DFT results

With r2SCAN, we obtain for SnInSeS (space group R3m) a cell volume V (hexagonal axes) of 301.3 Å³, a number of atoms in the cell of 12 and a volume per atom of 25.11 Å³.
Calculations on Ni₇PtSn₈ (space group P3̄m1) with SG4 yield a conventional cell volume (16 atoms) of 274.9 Å³ and a volume per atom of 17.18 Å³.